Computed values

We ran LDA on a nanosheet of ordered InSe₀.₅S₀.₅ (two layers, turned 180°, S over Se) and found that its interlayer binding energy of the bilayer is 0.069 J/m².